Simulation summary

Calculations on Ba3Fe8Ge3As5 (Amm2) with r2SCAN yield a density of 5.64 g cm⁻³, a signed distance to the hull of all other phases (positive above) of 141 meV/atom, a cohesive energy (E_coh) of 4.04 eV/atom and a DOS at the Fermi level of 0.21 per eV per atom.
With r2SCAN, we obtain for Al2 Ga1 O6 Sc1 (R3) a density of 4.65 g cm⁻³, a signed distance to the hull of all other phases (positive above) of 52 meV/atom and a cohesive energy (E_coh) of 6.20 eV/atom.
With r2SCAN, we obtain for Ge6 Ir1 Y2 (Amm2) a density of 7.42 g cm⁻³, a cohesive energy (E_coh) of 4.81 eV/atom and a DOS at the Fermi level of 0.39 per eV per atom.
Calculations on B2 Co3 Mg1 (P6/mmm) with PBE yield a density of 6.06 g cm⁻³, a signed distance to the hull of all other phases (positive above) of -14 meV/atom, a cohesive energy (E_coh) of 5.13 eV/atom and a DOS at the Fermi level of 0.32 per eV per atom.